When TiNiRuGa (F-43m) is calculated with DFT-r2SCAN, the m(Ti) is 0.10 μ_B, the m(Ni) is 0.49 μ_B and the m(Ru) is 0.22 μ_B.
When PbZrO3 (P21/c) (at 300 K) is calculated with DFT-r2SCAN, the frequency at which the normalised accumulated lattice thermal conductivity reaches 50% is 39 cm⁻¹ and the frequency at which the normalised accumulated lattice thermal conductivity reaches 90% is 203 cm⁻¹.